Simulation summary

## MoCrN2 [Pmm2]
PET-OMat-S (machine-learned potential) results
unit cell volume (4 atoms): 36.70 Å³

## TcCsP [P4/nmm]
DFT-r2SCAN results
conventional cell volume (6 atoms): 161.6 Å³

## BiSnHgSb [I212121]
DFT-r2SCAN results
cell volume V (16 atoms): 585.7 Å³
volume per atom: 36.61 Å³

## GaAg2Li [Fm-3m]
DFT-PBEsol results
cell volume V: 244.3 Å³
number of atoms in the cell: 16

## SnPb4Se5 [I-4m2]
DFT-PBEsol results
volume of the conventional unit cell: 620.6 Å³
number of atoms in the cell: 20

## tetragonal zircon VBiO4 [I41/amd]
DFT-r2SCAN results
conventional cell volume (24 atoms): 343.4 Å³

## Y2NBi [P4/nmm]
DFT-HSE06 results
unit-cell volume: 185.9 Å³
number of atoms in the cell: 8
volume per atom: 23.24 Å³

## SnHfSrS4 [Pnma]
r2SCAN+rVV10 results
volume of the conventional unit cell: 645.7 Å³
number of formula units Z: 4

## AlGaHg2O4 [P-3m1]
PBE+U results
cell volume: 105.9 Å³
number of atoms in the cell: 8

## SiTe2 [I4/mcm]
PBEsol+D3(BJ) results
cell volume V (12 atoms): 385.7 Å³

## cubic GaP
SevenNet-l3i5 (machine-learned potential) results
unit cell volume (8 atoms): 166.9 Å³
volume per atom: 20.86 Å³

## Ni2KF7 [Imma]
r2SCAN+U results
unit cell volume (Z = 4): 534.4 Å³

## AlGaAu3 [Pmmn]
DFT-r2SCAN results
unit cell volume (Z = 2): 178.5 Å³

## CdO [R3m]
PBE0 results
unit-cell volume (hexagonal axes): 489.0 Å³
number of formula units Z: 15

## AlAg [R-3m]
PET-OMat-S (machine-learned potential) results
unit cell volume (hexagonal axes): 101.3 Å³
number of formula units Z: 3

## CuLaSi3 [I4mm]
DFT-PBEsol results
cell volume V (Z = 2): 172.8 Å³
volume per atom: 17.28 Å³

## Ti4ScN4 [I4/m]
DFT-r2SCAN results
unit cell volume: 196.7 Å³
number of formula units Z: 2

## Sr5Mn5O13 [P4/m]
DFT-r2SCAN results
unit cell volume: 281.3 Å³
number of formula units Z: 1

## LaFI2 [R3m]
SCAN+rVV10 results
unit-cell volume (hexagonal axes, Z = 3): 375.8 Å³
volume per atom: 31.31 Å³

## GaInO3 [Cmc21]
r2SCAN+D3(BJ) results
volume of the unit cell: 246.4 Å³
number of formula units Z: 4

## Sn3Mg5Na2 [I4/mmm]
PET-OMAD-S (machine-learned potential) results
cell volume V: 507.5 Å³
number of atoms in the cell: 20
volume per atom: 25.37 Å³

## Sc2SbNSe3 [P-3m1]
r2SCAN+rVV10 results
volume of the unit cell: 302.0 Å³
number of formula units Z: 2
volume per atom: 21.57 Å³

## Rb2TeCl4I2 [I4/m]
DFT-PBEsol results
cell volume V (Z = 2): 621.4 Å³

## Zn2Fe5Tb2 [R-3m]
DFT-PBE results
cell volume (hexagonal axes, Z = 6): 858.1 Å³
volume per atom: 15.89 Å³